DFT results

## La3C3Cl2 [P21/c]
DFT (r2SCAN) results
number of electrons in occupied 3p states per Cl atom: 5.4
centroid of the occupied Cl 3p PDOS (EF = 0): -5.94 eV

## Sc4BCl6 [Pbam]
DFT (r2SCAN) results
real part of the dielectric function at 633 nm: 5.2
dielectric loss factor ε″ at 633 nm wavelength: 7.1

## CaCoSi3 [Cmmm]
DFT (r2SCAN) results
R at λ = 450 nm: 43 %
R at λ = 550 nm: 36 %
R at λ = 633 nm: 37 %
R at λ = 650 nm: 39 %

## Bi5Ir3Mo12O48 [P1]
hybrid DFT (HSE06) results
calculated Eg: 3.00 eV

## SrCaAlNbO6 [F-43m]
MACE-MPA-0 (machine-learned potential) results
average volume per atom: 11.9 Å^3/atom

## half-Heusler NdPdBi
r2SCAN+rVV10 results
Nd RMS displacement per axis at 298 K: 0.079 Å
Pd RMS displacement per axis at 298 K: 0.093 Å
Bi RMS displacement per axis at 298 K: 0.079 Å

## La3Cu3Bi4 [I-43d]
DFT (r2SCAN) results
hydrostatic charge constant (dh): 0.0 pC/N
largest shear component of the piezoelectric tensor dij: 8.1 pC/N
max. thickness-shear k²: 1.0 %

## YZr2B6 [P6/mmm]
DFT (r2SCAN) results
R at λ = 450 nm: 44 %
R at λ = 550 nm: 48 %
R at λ = 633 nm: 45 %
R at λ = 650 nm: 44 %